| compound | symmetry | method | result |
|---|---|---|---|
| Pt9Ta2Sc | P4/mmm, No. 123 | DFT (r2SCAN) | nearest neighbours (Ta–Pt) 2.74 Å; nearest neighbours (Pt–Pt) 2.78 Å; nearest neighbours (Sc–Pt) 2.81 Å |
| MnCrTe4 | P2/m | r²SCAN+rVV10 | nearest neighbours (Mn–Te) 2.69 Å; nearest neighbours (Cr–Te) 2.70 Å |
| PdBa | P6_3/mmc, No. 194 | DFT (r2SCAN) | nearest neighbours (Pd–Pd) 2.76 Å; nearest neighbours (Ba–Pd) 3.25 Å |
| SrTiB2O6 | R-3, No. 148 | DFT (r2SCAN) | nearest neighbours (B–O) 1.37 Å; nearest neighbours (Ti–O) 1.96 Å; nearest neighbours (Sr–O) 2.56 Å |
| Pd5Sr2Si3 | Ibam, No. 72 | DFT (r2SCAN) | nearest neighbours (Pd–Si) 2.39 Å; nearest neighbours (Sr–Pd) 3.13 Å |
| Sn3Au4Sb | I4/mmm, No. 139 | DFT (r2SCAN) | nearest neighbours (Au–Sn) 2.82 Å; nearest neighbours (Au–Sb) 2.84 Å |
| SrCa2Ir | Pnma | DFT (r2SCAN) | nearest neighbours (Ca–Ir) 2.92 Å; nearest neighbours (Sr–Ir) 3.00 Å |
| Cu2LiNaO4 | Cm, No. 8 | DFT (r2SCAN) | nearest neighbours (Cu–O) 1.81 Å; nearest neighbours (Li–O) 1.87 Å; nearest neighbours (Na–O) 2.25 Å |
| BaSr2Mg2In2 | R-3m | DFT (r2SCAN) | nearest neighbours (Mg–In) 3.03 Å; nearest neighbours (Sr–In) 3.40 Å; nearest neighbours (Ba–Mg) 3.84 Å |
| FeVTi4 | C2/m, No. 12 | DFT (r2SCAN) | nearest neighbours (Ti–Fe) 2.48 Å; nearest neighbours (Ti–V) 2.68 Å |
| C6H6Cl3N3O2 | P2_1/c, No. 14 | r²SCAN+rVV10 | nearest neighbours (H–N) 1.01 Å; nearest neighbours (C–H) 1.08 Å; nearest neighbours (C–O) 1.24 Å; nearest neighbours (C–N) 1.32 Å; nearest neighbours (C–C) 1.37 Å; nearest neighbours (C–Cl) 1.77 Å |
| Pd3MgCa2Si4 | P-4m2, No. 115 | DFT (r2SCAN) | nearest neighbours (Pd–Si) 2.42 Å; nearest neighbours (Mg–Si) 2.59 Å; nearest neighbours (Ca–Si) 3.15 Å |
| Rh3Ho2Ge5 | Ibam, No. 72 | DFT (r2SCAN) | nearest neighbours (Rh–Ge) 2.36 Å; nearest neighbours (Ho–Ge) 2.96 Å |
| Ca2SbSe | C2/m, No. 12 | r²SCAN+rVV10 | nearest neighbours (Ca–Se) 2.91 Å; nearest neighbours (Ca–Sb) 3.21 Å |
| Rb2SiOSe2 | C2/m, No. 12 | r²SCAN+rVV10 | nearest neighbours (Si–O) 1.71 Å; nearest neighbours (Si–Se) 2.21 Å; nearest neighbours (Rb–Se) 3.38 Å |
| WAg3Cl8 | C222, No. 21 | r²SCAN+U+rVV10 | nearest neighbours (W–Cl) 2.28 Å; nearest neighbours (Ag–Cl) 2.48 Å |